formula, space group, case, measured, functional, remark, result
Ag₂GaAlTe₄, I4̄, self-trapped electron, -, r²SCAN+rVV10, no self-trapped carrier was found, E_trap 0.00 eV
ScZr₃In, Cmcm, -, -, DFT (r2SCAN), -, C44 35.8 GPa; C55 57.8 GPa; C66 56.8 GPa
LuFeAl2, Cmcm, "double counting: fixed, bands: pbesol, kelvin: 600", -, "PBEsol+DMFT at 600 K with a fixed double counting, paramagnetic", -, gap in the paramagnetic DMFT spectral function 0.0 eV; mass enhancement m*/m from DFT+DMFT 1.47; Sommerfeld constant per formula unit calculated within DMFT 14.4 mJ/(mol K²); largest PM-state long-lived site magnetic moment along one axis calculated with DMFT 0.60 μB; max. local √⟨m_z²⟩ (DMFT) 1.79 μB
(001) orthorhombic Ni₂Si surface, -, "Ni-terminated, with Si beneath", Ni2Si (Pnma): work function 4.94 eV, DFT (r2SCAN), -, work function 4.68 eV